DFT results

crystal, symmetry, system, functional, remark, result
ordered VW2.5Mo0.5, Pbam, -, DFT (r2SCAN), -, number of electrons in occupied 3d states per V atom 3.9; normalized first moment of the occupied V 3d projected density of states about EF -1.76 eV; number of electrons in occupied 5d states per W atom 5.0; normalized first moment of the occupied W 5d projected density of states about EF -2.73 eV; number of electrons in occupied 4d states per Mo atom 5.3; normalized first moment of the occupied Mo 4d projected density of states about EF -2.52 eV
In5IrPu, P4/mmm, -, DFT (r2SCAN), -, electronic DOS at the Fermi energy 0.52 per eV per atom
Np3LiRb4O12, I4/mmm, -, r2SCAN+U, -, number of electrons in occupied 2p states per O atom 4.6; centre of gravity of the occupied O 2p states with respect to the top of the valence band -1.95 eV
Y5ScN6, C2/m, -, DFT (r2SCAN), -, electronic contribution to the dielectric constant from r2SCAN 9.83
amorphous Ge43Se57, -, -, r2SCAN+rVV10, a learned potential made the glass, density (d) 4.590 g cm⁻³; elastic modulus (E) 24.679 GPa; mean coordination number ⟨r⟩ 2.837; average distance between bonded atoms 2.448 Å; ΔE_form -0.162 eV per atom
C7H16N2O4, P2_1, -, r2SCAN+rVV10, -, number of electrons in occupied 2p states per N atom 3.9; centre of gravity of the occupied N 2p states with respect to the top of the valence band -6.83 eV
YLaSe3, Pnma, "(101) surface, terminated by La (out of LaSe2), with 2 Se (out of LaSe2) and Se beneath", r2SCAN+rVV10, -, direction-averaged surface stress (tensile positive) 0.3 N/m
AlZn2Pt3Zr3, Amm2, -, DFT (r2SCAN), -, Pt–Al nearest-neighbor distance 2.50 Å; Pt–Zn nearest-neighbor distance 2.63 Å; Zr–Pt nearest-neighbor distance 2.80 Å